[MACE-MPA-0 (machine-learned potential)] Pd₄AuCuSn₄ (Pm, No. 6): unit cell volume = 194.9 Å³, number of atoms in the cell = 10
[r²SCAN] Y₅Pu₃Se₈ (R3̄m, No. 166): unit cell volume (hexagonal axes) = 1181 Å³, number of atoms in the cell = 48
[r²SCAN] ScCrF₆ (R3̄, No. 148): unit cell volume (hexagonal axes, 24 atoms) = 322.6 Å³
[r²SCAN] K₄LaNb₅O₁₅ (C2/m, No. 12): unit cell volume (Z = 2) = 644.5 Å³
[MACE-MPA-0 (machine-learned potential)] In₆Al₂Sb₅As₃ (C2, No. 5): unit cell volume = 1022 Å³, number of formula units Z = 2
[rev-vdW-DF2] HfMoN₂ (P6̄m2, No. 187): unit cell volume (4 atoms) = 43.91 Å³
[r²SCAN] Ca₂ZrSnO₆ (I4/m, No. 87): unit cell volume (20 atoms) = 257.3 Å³
[r²SCAN] RbHgIrF₆ (P312, No. 149): unit cell volume (9 atoms) = 172.6 Å³
[r²SCAN] La₂Au₂In (P4/mbm, No. 127): unit cell volume = 267.5 Å³, number of formula units Z = 2
[DFT-LDA] chalcopyrite BeSnAs₂ (I4̄2d, No. 122): unit cell volume = 344.2 Å³, number of atoms in the cell = 16
[GGA-PBEsol] Fe₂Co₄NiGa₃ (R3̄m, No. 166): unit cell volume (hexagonal axes, Z = 3) = 339.3 Å³
[HSE] In₄AsN₂P (Cm, No. 8): unit cell volume = 330.0 Å³, number of atoms in the cell = 16
[PET-OMat-S (machine-learned potential)] β-Ge₃N₄: unit cell volume = 177.8 Å³, number of formula units Z = 2
[r²SCAN] CsK₂Br₃ (P3̄m1, No. 164): unit cell volume = 240.1 Å³, number of formula units Z = 1, volume per atom = 40.01 Å³
[GGA-PBEsol] Hf₃TiP₄ (P3m1, No. 156): unit cell volume = 135.2 Å³, number of formula units Z = 1, volume per atom = 16.90 Å³
[r²SCAN] BeB2C (R-3m): unit cell volume (hexagonal axes, Z = 9) = 287.6 Å³